Computed values

Within r²SCAN, β-Ag₂CdI₄ (I-42m) ((100) in-plane biaxial strain of -2.4%) is found to have a frequency of the lowest Γ-point optical mode (negative values denote imaginary frequencies) of 28.22 cm-1, an orientationally averaged electronic relative permittivity εr,∞ of 4.362 and a directionally averaged long-wavelength refractive index of 2.088.
Within r²SCAN with HSE06 band edges, Sc₃Ga₅O₁₂ (Ia-3d) is found to have an n-type pinning energy below the conduction band minimum of 0.93 eV.